{"formula": "thoreaulite (SnTa2O6)", "case": "absolute temperature 600 K", "xc": "r2SCAN meta-GGA", "lattice thermal conductivity [W m-1 K-1]": 2.0, "isotope-pure lattice thermal conductivity (LTC) [W m-1 K-1]": 2.0, "lattice thermal conductivity at a grain size of 100 nm [W m-1 K-1]": 1.8, "lattice contribution to the thermal diffusivity [mm²/s]": 0.67, "volumetric heat capacity at constant volume [MJ/(m³ K)]": 2.96, "heat-capacity-weighted anharmonic phonon linewidth as a percentage of frequency": 7.7}
{"formula": "Na2FeF5", "sg": "C2/c, no. 15", "case": "absolute temperature 300 K", "xc": "r2SCAN+U", "lattice thermal conductivity [W m-1 K-1]": 1.5, "isotope-pure lattice thermal conductivity (LTC) [W m-1 K-1]": 1.5, "lattice thermal conductivity at a grain size of 100 nm [W m-1 K-1]": 1.4, "lattice contribution to the thermal diffusivity [mm²/s]": 0.56, "volumetric heat capacity at constant volume [MJ/(m³ K)]": 2.69, "heat-capacity-weighted anharmonic phonon linewidth as a percentage of frequency": 7.7}
{"formula": "GaV2O5", "sg": "C2/c, no. 15", "case": "absolute temperature 300 K", "xc": "r2SCAN+U", "lattice thermal conductivity along the a axis [W m-1 K-1]": 4.5, "b-axis lattice thermal conductivity [W m-1 K-1]": 3.9, "c-axis lattice thermal conductivity [W m-1 K-1]": 3.1}
{"formula": "LaY3S6", "sg": "P2_1/m, no. 11", "case": "absolute temperature 300 K", "xc": "r2SCAN meta-GGA", "lattice thermal conductivity [W m-1 K-1]": 3.4, "isotope-pure lattice thermal conductivity (LTC) [W m-1 K-1]": 3.5, "lattice thermal conductivity at a grain size of 100 nm [W m-1 K-1]": 2.4, "lattice contribution to the thermal diffusivity [mm²/s]": 2.2, "volumetric heat capacity at constant volume [MJ/(m³ K)]": 1.59, "heat-capacity-weighted anharmonic phonon linewidth as a percentage of frequency": 1.5}